r2SCAN+D3(BJ) run on mercury selenide [Pnma], -0.75% (100) biaxial strain finished: cell length a = 8.475 Å, cell length b = 4.131 Å, cell length c = 6.273 Å, density = 8.456 g/cm3, mean nearest-neighbour distance = 2.562 Å, shortest bond length from Se to its first coordination sphere = 2.562 Å; vs observed: unstrained HgSe (tiemannite, F-43m): density 8.266 g/cm³
r2SCAN+rVV10 run on L21 Co2MnAl(110) grown on hexagonal PdTe(10-10) finished: work of separation (WoS) = 2.58 J m-2, minimum interfacial distance = 2.46 Å, junction contact potential = -0.24 eV
r²SCAN run on Al2 Ba3 Ga4 [C2/m] finished: average volume per atom = 28.3 Å3/atom
r2SCAN+rVV10 with HSE06 band edges run on Mg2 Na14 Te9 [P-3], Sb on the Te site, 6g (0.05, 0.69, 0.66) finished: unpaired electron count at charge +3 = 0.00, unpaired electron count at charge +1 = 0.00, unpaired electron count at charge 0 = 1, unpaired electron count at charge -1 = 0.00